Simulation summary

TiAg (P4/mmm, no. 123)
functional: AM05
remark: doubtful: it includes the strain energy of another functional's geometry
energy relative to the R-3m order: -62.29 meV/atom